Calculations on Al(111) on TiAl-terminated Ti3AlN(001) with r2SCAN+rVV10 (remark: this method failed its lab check) yield a work of separation of 2.53 J/m², a work of adhesion (at most twice the metal's surface energy) of 2.06 J/m² and a contact angle of 0 degrees.
With r2SCAN, we obtain for Ni on the Pt site (9-fold site) in HfPtAl (P-62c) (1 out of 12) a density of states within about 0.4 eV of the Fermi level of 0.363 states/eV per atom.
With Boltzmann equation in the hybrid HSE06, we obtain for chalcopyrite MgGeAs2 a share of the lattice thermal conductivity that is tunnelling between modes at 300 K by the Boltzmann equation in HSE06 of 1.01 %, a ratio of the best direction's lattice thermal conductivity to the worst's at 300 K by the Boltzmann equation in HSE06 of 1.15, a lattice thermal conductivity in its worst direction at 300 K by the Boltzmann equation in HSE06 of 14.98 W/(m K), a mean width of the phonons, as a share of their frequency, at 300 K by the Boltzmann equation in HSE06 of 0.61 % and a mean lattice thermal conductivity in HSE06 at 300 K of 15.7 W/(m K).
Calculations on a 2D sheet of Sn2PtS6 (C2/m) (number of layers: 1) with rev-vdW-DF2 yield a cleavage energy of 0.30 J/m².
With r2SCAN, we obtain for LaInS3 (P2_1/m) a mean Bader basin volume (La) of 20.8 Å³, a mean Bader basin volume (In) of 15.5 Å³ and a mean Bader basin volume (S) of 27.8 Å³.
With r2SCAN, we obtain for CeNiAl2 (Cmcm) (remark: doubtful) a volume of 18.7 Å³ per atom.
Calculations on Fdd2 Ag2O3(010) on F-43m BN(110) with r2SCAN+rVV10 yield a work of separation of 2.33 J/m², a shortest distance across of 1.42 Å and an interface dipole of -0.29 eV.
Calculations on Ni8B2As (C2/m) with r2SCAN yield a quadrupole coupling size (As) of 55.8 MHz and a highest NQR line (As) of 28.6 MHz.